First-principles data

* hexagonal Zn1 Zr7 [#187]: DFT-PBEsol volume per atom 21 Å³/atom